BiAuSe2 [P3m1] by PET-OMAD-S (machine-learned potential) => volume of the conventional unit cell 118.9 Å³, number of atoms in the cell 4, volume per atom 29.72 Å³
rubidium superoxide [I4/mmm] by r2SCAN => volume of the conventional unit cell 115.0 Å³, number of atoms in the cell 6